HISS run on InSbS3 (Cmc21, #36) finished: calculated band gap = 1.34 eV